DFT results

La2Co2P2N (C2/m) by DFT (r2SCAN) -> density of states at the Fermi level 0.70 per eV per atom
marcasite-type copper diselenide by DFT (r2SCAN) -> density of states at the Fermi level 0.47 per eV per atom
ScAlGe (Pnma) by DFT (r2SCAN) -> density of states at the Fermi level 0.33 per eV per atom
Ag2NiV2Te6 (P-1) by r2SCAN+rVV10 -> density of states at the Fermi level 0.21 per eV per atom